According to MACE-MPA-0 (machine-learned potential), Nb3RuMo4 (P4/mmm) has a volume of the conventional unit cell of 130.6 Å³, a number of atoms in the cell of 8 and a volume per atom of 16.33 Å³.
According to PBEsol, rutile zinc(II) fluoride has a cell volume of 69.67 Å³ and a number of formula units Z of 2.
At the PET-OMat-S (machine-learned potential) level, ScNb2O6 (P2_1) shows a volume of the unit cell (Z = 2) of 221.8 Å³.
At the r2SCAN+rVV10 level, GaTaF6 (P2/c) shows a unit cell volume of 240.5 Å³ and a number of atoms in the cell of 16.
According to SevenNet-l3i5 (machine-learned potential), alarsite (aluminum orthoarsenate) has a volume of the conventional unit cell (18 atoms) of 261.2 Å³.
At the r2SCAN level, CdZnS2 (P-4m2) shows a volume of the conventional unit cell (4 atoms) of 89.24 Å³.
According to r2SCAN, Na2SnSiO4(CO3) (P2_1/m) has a unit cell volume of 315.4 Å³ and a number of atoms in the cell of 24.
According to r2SCAN+rVV10, CaH2At2 (C2/m) has a conventional cell volume of 319.9 Å³, a number of atoms in the cell of 10 and a volume per atom of 31.99 Å³.
At the r2SCAN level, VTaNbC3 (C2) shows a conventional cell volume (Z = 2) of 126.3 Å³.
According to PBEsol, wurtzite indium monoarsenide has a volume of the conventional unit cell (4 atoms) of 112.9 Å³.
At the HISS+SOC level, BaAgZn2 (R-3m) shows a unit-cell volume (hexagonal axes) of 318.4 Å³ and a number of atoms in the cell of 12.
According to r2SCAN+D3(BJ), LaYO2BrI (Imm2) has a volume of the conventional unit cell of 556.6 Å³ and a number of atoms in the cell of 24.
According to HSE06, CaCdOS (P6_3mc) has a volume of the unit cell (Z = 2) of 158.0 Å³ and a volume per atom of 19.75 Å³.
At the r2SCAN level, LaAgSbF (P4/nmm) shows a volume of the unit cell of 171.6 Å³, a number of atoms in the cell of 8 and a volume per atom of 21.45 Å³.
At the rMS-RPBEl level, cinnabar CdTe (P3121) shows a cell volume V (Z = 3) of 190.6 Å³.
According to PBE, hexagonal FeSe (P63/mmc) has a unit cell volume (4 atoms) of 63.67 Å³.
At the LDA level, SnGe3Si (Imm2) shows a cell volume of 481.2 Å³ and a number of formula units Z of 4.
According to LDA, ordered Hf0.5Zr0.5 (P-6m2) has a unit-cell volume of 42.70 Å³ and a number of atoms in the cell of 2.
According to PBEsol, BaLi2GeS4 (P-42c) has a conventional cell volume (Z = 2) of 370.4 Å³.
At the revPBE level, bcc columbium shows a unit cell volume (2 atoms) of 36.74 Å³.
According to r2SCAN, InVO2 (R-3m) has a volume of the conventional unit cell (hexagonal axes) of 155.6 Å³ and a number of atoms in the cell of 12.
At the r2SCAN+D3(BJ) level, Ti3Se5S (P31m) shows a conventional cell volume of 192.6 Å³, a number of atoms in the cell of 9 and a volume per atom of 21.40 Å³.
According to r2SCAN+rVV10, Sr2MgP2 (Ibam) has a volume of the unit cell of 526.8 Å³ and a number of atoms in the cell of 20.
At the r2SCAN level, Cr3Si-type triniobium aluminide shows a unit cell volume of 139.4 Å³ and a number of atoms in the cell of 8.